{"compound": "Ti₆CdLi₂C₃", "space_group": "Cm", "method": "HSE06", "remark": "another spin order may be lower", "net moment m per formula unit [μB]": 1.30}
{"compound": "Na3ThPa2Te6", "space_group": "P-1", "method": "r2SCAN+rVV10", "net moment m per formula unit [μB]": 4.91}
{"compound": "CoPd", "space_group": "R-3m", "method": "LDA", "net moment m per formula unit [μB]": 2.13}
{"compound": "Co₅IrSc₆", "space_group": "Cmmm", "method": "PBEsol", "net moment m per formula unit [μB]": 0.33}
{"compound": "SnTa₃KSb₄", "space_group": "P6/mmm", "method": "r2SCAN+rVV10", "net moment m per formula unit [μB]": 0.00}
{"compound": "TiLi₃RbS₄", "space_group": "P4̄3m", "method": "r2SCANh", "net moment m per formula unit [μB]": 0.00}
{"compound": "Sn₄Mn₄YLa₂", "space_group": "Immm", "method": "PBEsol", "remark": "not the ground state", "net moment m per formula unit [μB]": 13.86}
{"compound": "Zr₈PtAs₄Te₈", "space_group": "R3̄m", "method": "r2SCAN", "net moment m per formula unit [μB]": 0.00}